| Formula | Symmetry | Theory | Volume scaling exponent of the magnetic moment | Bulk modulus (K) [GPa] |
|---|---|---|---|---|
| C40 VGe2 | P6422 | DFT (r2SCAN) | 3.68 | 143 |
| SrFePdAs2 | I-4m2 | DFT (r2SCAN) | 0.40 | 59.1 |
| Sc3SiN | P4/mbm, No. 127 | DFT (r2SCAN) | 3.05 | 123 |
| AuBe5-type ZrNi5 | F-43m | DFT (r2SCAN) | 1.83 | 197 |
| V-Mo-Al compound V5MoAl2 | I4/mmm, No. 139 | DFT (r2SCAN) | 3.01 | 154 |
| Y3Co7Al2 | R-3m | DFT (r2SCAN) | 1.30 | 116 |
| Ag2NiRhO4 (silver nickel rhodium oxide) | P2/m, No. 10 | r²SCAN+U | 0.78 | 141 |
| ordered V3W0.5Mo0.5 | Amm2, No. 38 | DFT (r2SCAN) | 9.55 | 189 |